DFT results

[r2SCAN] BiRuTe [P2_1/c], for T = 300 K: lattice thermal conductivity κ_L of an individual 100 nm crystallite along the a axis = 4.9 W/mK, κ_L along b in a single 100 nm grain = 5.3 W/mK, lattice thermal conductivity κ_L of an individual 100 nm crystallite along the c axis = 5.1 W/mK
[r2SCAN+U] YVO3 [P6_3cm], for T = 300 K: lattice thermal conductivity κ_L of an individual 100 nm crystallite along the a axis = 5.9 W/mK, κ_L along b in a single 100 nm grain = 5.9 W/mK, lattice thermal conductivity κ_L of an individual 100 nm crystallite along the c axis = 6.7 W/mK
[r2SCAN] La3MnAlS7 [P63], at 600 K: lattice thermal conductivity κ_L of an individual 100 nm crystallite along the a axis = 0.77 W/mK, κ_L along b in a single 100 nm grain = 0.77 W/mK, lattice thermal conductivity κ_L of an individual 100 nm crystallite along the c axis = 1.0 W/mK
[r2SCAN+rVV10] ordered MoTe0.5Se1.5 [P3m1], for T = 300 K: lattice thermal conductivity κ_L of an individual 100 nm crystallite along the a axis = 17 W/mK, κ_L along b in a single 100 nm grain = 17 W/mK, lattice thermal conductivity κ_L of an individual 100 nm crystallite along the c axis = 0.48 W/mK